Compound  Symmetry  Functional  Result
CaAlSn2  I4/mmm  r2SCAN  interband ε2 (0.5 eV) 11; interband ε2 (0.75 eV) 13; interband ε2 (1 eV) 21; interband ε2 (1.25 eV) 21; interband ε2 (1.5 eV) 20; interband ε2 (2 eV) 20
Mg$_{2}$VRh$_{3}$  P4/mmm  r2SCAN  interband ε2 (3 eV) 18; interband ε2 (5 eV) 7.3
Sc$_{6}$IrAu$_{5}$  Cmmm  r2SCAN  interband ε2 (0.5 eV) 63; interband ε2 (0.75 eV) 23; interband ε2 (1 eV) 13; interband ε2 (1.25 eV) 9.0; interband ε2 (1.5 eV) 7.6; interband ε2 (2 eV) 6.0
L12 PuPd$_{3}$  -  r2SCAN  interband ε2 (0.5 eV) 12; interband ε2 (0.75 eV) 7.3; interband ε2 (1 eV) 9.3; interband ε2 (1.25 eV) 6.8; interband ε2 (1.5 eV) 4.6; interband ε2 (2 eV) 10
Ga$_{12}$Al$_{6}$Ge  R-3  r2SCAN  interband ε2 (3 eV) 14; interband ε2 (5 eV) 2.7
BaAu$_{2}$Zn  Pnma  r2SCAN  interband ε2 (0.5 eV) 58; interband ε2 (0.75 eV) 37; interband ε2 (1 eV) 30; interband ε2 (1.25 eV) 22; interband ε2 (1.5 eV) 19; interband ε2 (2 eV) 15
TaNi2Se2S  P21/m  r2SCAN+rVV10  interband ε2 (3 eV) 12; interband ε2 (5 eV) 4.8
ZnIn2Ga2  P4/mbm  r2SCAN  interband ε2 (0.5 eV) 183; interband ε2 (0.75 eV) 127; interband ε2 (1 eV) 97; interband ε2 (1.25 eV) 54; interband ε2 (1.5 eV) 37; interband ε2 (2 eV) 20
Ag$_{4}$Bi$_{3}$GeTe$_{8}$  R-3m  r2SCAN+rVV10  interband ε2 (3 eV) 18; interband ε2 (5 eV) 1.7
SrIr2InSn  P4/nmm  r2SCAN  interband ε2 (3 eV) 9.8; interband ε2 (5 eV) 4.9
Sc$_{2}$CoPd  Fm-3m  r2SCAN  interband ε2 (3 eV) 8.1; interband ε2 (5 eV) 9.5
La$_{2}$Mg$_{4}$PdPt  Amm2  r2SCAN  interband ε2 (3 eV) 8.3; interband ε2 (5 eV) 5.8
Y$_{8}$PtSe$_{4}$S$_{3}$  R-3m  r2SCAN  interband ε2 (0.5 eV) 39; interband ε2 (0.75 eV) 39; interband ε2 (1 eV) 27; interband ε2 (1.25 eV) 16; interband ε2 (1.5 eV) 9.8; interband ε2 (2 eV) 6.0
YScMg2Pd4  R-3m  r2SCAN  interband ε2 (0.5 eV) 91; interband ε2 (0.75 eV) 23; interband ε2 (1 eV) 8.6; interband ε2 (1.25 eV) 4.4; interband ε2 (1.5 eV) 2.9; interband ε2 (2 eV) 6.4
ordered LaGa$_{3.5}$Al$_{0.5}$  P-4m2  r2SCAN  interband ε2 (3 eV) 19; interband ε2 (5 eV) 6.0
Sr$_{2}$Ca$_{3}$Pt$_{2}$  C2/m  r2SCAN  interband ε2 (0.5 eV) 59; interband ε2 (0.75 eV) 49; interband ε2 (1 eV) 30; interband ε2 (1.25 eV) 24; interband ε2 (1.5 eV) 18; interband ε2 (2 eV) 10
HgPd$_{2}$PtO$_{6}$  Cmmm  r2SCAN  interband ε2 (3 eV) 9.0; interband ε2 (5 eV) 7.2
Sc4Ga3Sn  Imm2  r2SCAN  interband ε2 (0.5 eV) 38; interband ε2 (0.75 eV) 24; interband ε2 (1 eV) 20; interband ε2 (1.25 eV) 24; interband ε2 (1.5 eV) 25; interband ε2 (2 eV) 16
Y$_{6}$SbTe$_{3}$Se$_{2}$  C2/m  r2SCAN+rVV10  interband ε2 (3 eV) 4.9; interband ε2 (5 eV) 8.5
Y2Pd3AuSi4  P-4m2  r2SCAN  interband ε2 (0.5 eV) 33; interband ε2 (0.75 eV) 33; interband ε2 (1 eV) 25; interband ε2 (1.25 eV) 20; interband ε2 (1.5 eV) 13; interband ε2 (2 eV) 11
Y3ScSn2C  Immm  r2SCAN  interband ε2 (3 eV) 9.1; interband ε2 (5 eV) 6.8
TaVP  Pnma  r2SCAN  interband ε2 (0.5 eV) 99; interband ε2 (0.75 eV) 62; interband ε2 (1 eV) 40; interband ε2 (1.25 eV) 26; interband ε2 (1.5 eV) 24; interband ε2 (2 eV) 24
Ca$_{2}$PtZn$_{6}$  P-3m1  r2SCAN  interband ε2 (0.5 eV) 114; interband ε2 (0.75 eV) 57; interband ε2 (1 eV) 41; interband ε2 (1.25 eV) 32; interband ε2 (1.5 eV) 30; interband ε2 (2 eV) 16
RhAgSn$_{4}$  I4/mcm  r2SCAN  interband ε2 (0.5 eV) 57; interband ε2 (0.75 eV) 50; interband ε2 (1 eV) 49; interband ε2 (1.25 eV) 40; interband ε2 (1.5 eV) 41; interband ε2 (2 eV) 29
La3Mg4Ir4  Immm  r2SCAN  interband ε2 (3 eV) 15; interband ε2 (5 eV) 6.7
Mg$_{3}$Cu$_{5}$  P4/mmm  r2SCAN  interband ε2 (0.5 eV) 60; interband ε2 (0.75 eV) 26; interband ε2 (1 eV) 13; interband ε2 (1.25 eV) 7.3; interband ε2 (1.5 eV) 4.9; interband ε2 (2 eV) 5.7
Hf$_{4}$Ru$_{5}$Sn  P4/mmm  r2SCAN  interband ε2 (3 eV) 19; interband ε2 (5 eV) 13
La$_{2}$Pt$_{3}$Zn$_{6}$  P-62m  r2SCAN  interband ε2 (0.5 eV) 104; interband ε2 (0.75 eV) 66; interband ε2 (1 eV) 46; interband ε2 (1.25 eV) 32; interband ε2 (1.5 eV) 29; interband ε2 (2 eV) 18
CaY$_{2}$Pt$_{9}$  R-3m  r2SCAN  interband ε2 (3 eV) 12; interband ε2 (5 eV) 5.7
tetragonal SnYLa2O  No. 123  r2SCAN  interband ε2 (3 eV) 9.6; interband ε2 (5 eV) 6.8
LaRh$_{4}$As$_{3}$  P4/mmm  r2SCAN  interband ε2 (0.5 eV) 60; interband ε2 (0.75 eV) 41; interband ε2 (1 eV) 36; interband ε2 (1.25 eV) 33; interband ε2 (1.5 eV) 30; interband ε2 (2 eV) 16
Mg$_{2}$Pt$_{3}$Zn$_{2}$  C2/m  r2SCAN  interband ε2 (3 eV) 8.4; interband ε2 (5 eV) 5.0